Ag1 Au1 Cl6 Fr2 in #139 / r²SCAN+rVV10 / mean atomic volume 29.1 Å3/atom